Simulation summary

r2SCAN+rVV10 gives orthorhombic barium metasilicate (001) grown on cubic cesium lead chloride (100) an interfacial work of separation of 0.60 J m⁻², a closest atomic contact across the interface of 2.36 Å and an interfacial dipole energy of -0.85 eV.
r2SCAN+rVV10 gives rhombohedral copper indium oxide (01$\bar{1}$2) grown on cubic indium arsenide (110) an interfacial work of separation of 1.11 J m⁻², a closest atomic contact across the interface of 2.25 Å and an interfacial dipole energy of -0.19 eV.
r2SCAN+rVV10 predicts that P-6m2 GaSe(0001) on R-3c Al2O3(0001) has an interfacial work of separation of 0.390 J m⁻², a closest atomic contact across the interface of 2.87 Å and an interfacial dipole energy of -0.523 eV.
r2SCAN+rVV10 predicts that tetragonal copper aluminum disulfide (110) grown on rhombohedral lanthanum aluminate (11$\bar{2}$0) has an interfacial work of separation of 1.68 J m⁻², a closest atomic contact across the interface of 1.87 Å and an interfacial dipole energy of 1.51 eV.
r2SCAN+rVV10 predicts that trigonal calcium iodide (0001) grown on tetragonal lanthanum oxytelluride (101) has an interfacial work of separation of 0.234 J m⁻², a closest atomic contact across the interface of 3.53 Å and an interfacial dipole energy of 0.191 eV.
r2SCAN+rVV10 predicts that Pb-terminated tetragonal perovskite-structured lead titanate (100) with an iron(110) overlayer (remark: this method failed a lab check: a work of adhesion's change between two substrates) has an interfacial work of separation of 1.19 J m⁻², an effective work of adhesion min(W$_{sep}$, 2γ_metal) of 1.19 J m⁻² and a Young contact angle θ$_{Y}$ of 125 degrees.
r2SCAN+rVV10 predicts that orthorhombic potassium peroxide (110) grown on tetragonal nickel fluoride (100) has an interfacial work of separation of 0.902 J m⁻², a closest atomic contact across the interface of 2.04 Å and an interfacial dipole energy of -3.80 eV.
r2SCAN+rVV10 predicts that rock-salt thorium monoselenide (100) grown on hexagonal hafnium(10$\bar{1}$1) has an interfacial work of separation of 2.16 J m⁻², a closest atomic contact across the interface of 2.80 Å and a junction contact potential of -1.36 eV.
r2SCAN+rVV10 gives tetragonal Ta$_{2}$Se(001) grown on orthorhombic silver(III) oxide (010) (remark: this method failed a lab check: work of separation) an interfacial work of separation of 2.01 J m⁻².
r2SCAN+rVV10 gives SrO-terminated cubic perovskite-structured strontium titanate (001) with an antimony(0001) overlayer (remark: this method failed a lab check: a work of adhesion's change between two substrates) an interfacial work of separation of 0.36 J m⁻² and an effective work of adhesion min(W$_{sep}$, 2γ_metal) of 0.36 J m⁻².
r2SCAN+rVV10 gives orthorhombic nickel monosilicide (011) grown on trigonal AgScSe$_{2}$(10$\bar{1}$0) (remark: this method failed a lab check: work of separation) an interfacial work of separation of 1.25 J m⁻².
r2SCAN+rVV10 gives monoclinic indium tantalate (010) grown on tetragonal barium molybdate (101) an interfacial work of separation of 0.746 J m⁻², a closest atomic contact across the interface of 2.20 Å and an interfacial dipole energy of 1.84 eV.